r²SCAN+rVV10 gives a-As0.29Te0.71 a mass density ρ_m of 5.486 g/cc, an average coordination number of 2.400, an average bond distance of 2.703 Å and an energy of formation from the elements of 0.119 eV per atom.

r²SCAN+rVV10 gives orthorhombic Ac3Sc2AsS6 [Cmc21] a mass per unit volume of 5.55 g/cc, an energy above the convex hull of competing phases of 101 meV/atom and an E_coh of 5.71 eV per atom.

r²SCAN+rVV10 gives InSi2Sb [Cc] a mass per unit volume of 4.42 g/cc, an energy above the convex hull of competing phases of 40 meV/atom and an E_coh of 3.83 eV per atom.

r²SCAN+rVV10 predicts that cubic In7AlAs8 [F-43m] has a mass per unit volume of 5.42 g/cc, an energy above the convex hull of competing phases of 8 meV/atom and an E_coh of 3.31 eV per atom.

DFT (PBEsol) gives tetragonal CaNi2Ge2 [I4/mmm] a mass per unit volume of 6.25 g/cc and a total density of states (TDOS) at E_F of 0.61 per eV per atom.

r²SCAN+U gives triclinic TlFe7Mo12O48 [P1] a mass per unit volume of 3.70 g/cc and an energy above the convex hull of competing phases of 4 meV/atom.

r²SCAN+rVV10 predicts that tetragonal Mg2Cd3Se5 [I-4m2] has a mass per unit volume of 4.73 g/cc, an energy above the convex hull of competing phases of 12 meV/atom and an E_coh of 3.13 eV per atom.

r²SCAN+rVV10 predicts that a-Ge0.3Si0.29As0.1Te0.31 (remark: a learned potential made the glass) has a mass density ρ_m of 4.676 g/cc, an elastic modulus of 45.575 GPa, an average coordination number of 3.280, an average bond distance of 2.517 Å and an energy of formation from the elements of 0.099 eV per atom.

DFT (PBEsol) gives Ti3Ni5 [Cmmm] a mass per unit volume of 7.388 g/cc, an average nearest-neighbor distance of 2.451 Å, an a of 6.211 Å, a b lattice parameter of 7.842 Å, a unit cell dimension c of 4.033 Å and an average distance from the Ni site to its first coordination shell of 2.626 Å.

DFT (r2SCAN) gives tetragonal TiTaAl6 [P4/mmm] a mass per unit volume of 5.18 g/cc, an energy above the convex hull of competing phases of 2 meV/atom, an E_coh of 4.68 eV per atom and a total density of states (TDOS) at E_F of 0.25 per eV per atom.

DFT (r2SCAN) gives tetragonal MgZn3Se4 [I-42m] a mass per unit volume of 4.72 g/cc, an energy above the convex hull of competing phases of 11 meV/atom and an E_coh of 3.02 eV per atom.

DFT (r2SCAN) predicts that monoclinic Ba12Lu22AgScO48 [Pm] has a mass per unit volume of 8.50 g/cc, an energy above the convex hull of competing phases of 61 meV/atom and an E_coh of 6.54 eV per atom.

DFT (r2SCAN) predicts that orthorhombic Ti2Cr3Ge4 [Pnma] has a mass per unit volume of 6.62 g/cc, an energy above the convex hull of competing phases of 10 meV/atom, an E_coh of 4.22 eV per atom and a total density of states (TDOS) at E_F of 0.60 per eV per atom.

r²SCAN+rVV10 gives a-Ge0.27As0.23Se0.44S0.06 (remark: a learned potential made the glass) a dens. of 4.30 g/cc.

r²SCAN+rVV10 gives orthorhombic TaSnS3Se [Pmc21] a mass per unit volume of 5.722 g/cc, an average nearest-neighbor distance of 2.411 Å, an a of 3.389 Å, a b lattice parameter of 8.161 Å, a unit cell dimension c of 9.964 Å and an average bond length from Sn to its 6 closest atoms of 3.135 Å.

DFT (r2SCAN) gives Bi4As2Se3 [P-3m1] a mass per unit volume of 7.60 g/cc, an energy above the convex hull of competing phases of 24 meV/atom, an E_coh of 2.72 eV per atom and a total density of states (TDOS) at E_F of 0.09 per eV per atom.